Calculated properties

Ca2YGa8 [Immm] by DFT (r2SCAN) → ratio of absorption cross-section to particle volume for a small sphere suspended in water at wavelengths of 400 to 700 nm 13 μm²/μm³, ratio of absorption cross-section to particle volume for a small sphere suspended in water at wavelengths of 700 to 1350 nm 5.7 μm²/μm³